DFT results

TiTaRh2 in P4/mmm by r2SCAN meta-GGA → mean Bader basin volume (Ti) 8.8 Å³, mean Bader basin volume (Ta) 14.7 Å³, mean Bader basin volume (Rh) 18.5 Å³
InSb2Te4 in R-3m by r2SCAN meta-GGA → plasma energy 2.5 eV, root mean square Fermi speed 0.44 ×10⁶ m/s, coupling weighted logarithmic mean phonon energy 5.8 meV, coupling weighted root mean square phonon energy 7.2 meV, lambda times mean square phonon energy 68 meV², phonon energy below which half of lambda lies 6.3 meV
Zr3Mn2Co6GeSb4 in R3m by r2SCAN meta-GGA (remark: the magnetic order is undecided) → net moment 0.53 μB per atom
AlBa$_{2}$SiP in P2$_{1}$/m by r2SCAN meta-GGA → volume 32.6 Å³ per atom
YbClF in P4/nmm by r2SCAN meta-GGA → gap slope with pressure -50.6 meV/GPa, calculated gap slope with log volume 3.16 eV, calculated least direct gap slope with log volume 3.18 eV, hydrostatic bulk modulus 62.5 GPa
AlAu$_{2}$Te$_{3}$ in Cc by r2SCAN+rVV10 → energy of formation -0.17 eV per atom
amorphous Al75Mg19La6 oxide by r2SCAN+rVV10 (remark: a learned potential made the glass; this method failed its lab check; its conductivities tend to be low) → Allen-Feldman thermal conductivity (600 K) 1.65 W/(m K)
SnSc$_{4}$N$_{3}$ in P6$_{3}$/mmc by r2SCAN meta-GGA → width of hyperbolic range 0.00 eV, mean interband ε2 from 800 to 2500 nm 27
CsGaSe$_{2}$O$_{8}$ in C2/m by r2SCAN meta-GGA → electron density of states mass 0.60 m_e, effective density of conduction states at 300 K 1.2e+19 per cm³, distance to the next conduction band 1.29 eV, hole mass 4.0 m_e, hole density of states mass 5.9 m_e, effective density of valence states at 300 K 3.6e+20 per cm³
YK$_{2}$P$_{2}$S$_{7}$ in C2 by r2SCAN+rVV10 → nearest neighbours (P–S) 1.99 Å, nearest neighbours (Y–S) 2.79 Å, nearest neighbours (K–S) 3.17 Å
SrCrN3 in Cmcm by r2SCAN meta-GGA → states at the Fermi level 0.082 per eV per atom
UHg$_{3}$F$_{6}$ in P$\bar{3}$1m by r2SCAN+rVV10 → volume 17.0 Å³ per atom